Simulation summary

| formula | symmetry | method | quadrupole coupling size (Co) [MHz] | highest NQR line (Co) [MHz] |
|---|---|---|---|---|
| C14H14CoN2O8 | P-1 | r2SCAN+rVV10 | 132 | 27.0 |